r2SCAN+U run on CoAlW2O8 in P-1 finished: m_e* at 15° from the (010) plane normal = 5.0 m_0, electron effective mass m_e* at 16° from a = 19 m_0
r2SCAN+rVV10 run on single-layer SnS supported on NiSi2(111) finished: unrelaxed W_sep = 0.922 J m⁻², interlayer distance = 2.53 Å, contact work function = 4.76 eV, shift of the vacuum level caused by the 2D overlayer = -0.697 eV
DFT-PBEsol run on rhombohedral CoAg2Al2(11-20) surface in R3m, 7.0 Å thick finished: electronic density of states near the Fermi level (within about 0.2 eV) = 0.600 states/eV per atom, spin polarization P close to the Fermi level = -30.81 %, maximum spin magnetic moment on a single atom = 1.516 Bohr magnetons
DFT (r2SCAN) run on monoclinic RhIr2Pt2 in C2/m finished: enthalpy of formation = 0.03 eV per atom
DFT (r2SCAN) run on hexagonal Zr6MnGa2 in P-62m finished: Zr–Mn nearest-neighbor distance = 2.63 Å, Zr–Ga nearest-neighbor distance = 2.94 Å
DFT (r2SCAN) run on rhombohedral Au2SnBi in R-3m finished: Au-5d N(E_F) per eV per Au atom = 0.097, Sn-5s N(E_F) per eV per Sn atom = 0.066, Sn-5p N(E_F) per eV per Sn atom = 0.53, Bi-6s N(E_F) per eV per Bi atom = 0.017, Bi-6p N(E_F) per eV per Bi atom = 0.69
r2SCAN+rVV10 shifted to the HSE06 gap run on orthorhombic Rb2PbCl4 in Pbam finished: direct-transition absorption onset at α = 1 × 10⁴ cm⁻¹ = 4.68 eV, calculated onset–gap separation (E_onset − E_gap) = 0.49 eV, direct-transition absorption onset at α = 10 × 10⁴ cm⁻¹ = 5.55 eV, optical absorption coefficient for vertical transitions at a wavelength of 589 nm = 0.00 per μm, ideal PCE at 0.5 μm absorber thickness (direct transitions only) = 0.0 %
r2SCAN, for the best-conducting or the mean polarisation run on orthorhombic LaTiN2 in Pnma, wavelength: 5000, thickness: 10 (remark: above a zero of ε1 at 1.41 eV that is too damped to count) finished: lowest plasmon resonance energy (max-conductivity or avg. polarization) = 12.68 eV
r2SCAN+U run on Mg13Mn14O42 in R-3 finished: mass density = 4.30 g/cm^3, decomposition energy (negative if stable) = 33 meV atom⁻¹, electronic DOS g(E_F) = 0.29 per eV per atom
DFT (r2SCAN) run on BaLa2Ag2In2 in R-3m finished: Ag–In nearest-neighbor distance = 2.90 Å, La–In nearest-neighbor distance = 3.23 Å, Ba–Ag nearest-neighbor distance = 3.77 Å
r2SCAN+U run on LiAc3Co2O9 in P-3m1 finished: mean Bader atomic volume of lithium = 2.7 Å3, mean Bader atomic volume of cobalt = 6.5 Å3, mean Bader atomic volume of actinium = 19.2 Å3, mean Bader atomic volume of oxygen = 11.4 Å3
r2SCAN+rVV10 with HSE06 band edges run on tetragonal YSi2(001)/trigonal Nd2O2Se(01-11) interface (remark: this method failed a lab check: a barrier's change between two metals on one substrate; 4f levels left out) finished: barrier height Φ_Bn = 0.93 eV, barrier height Φ_Bp = 2.05 eV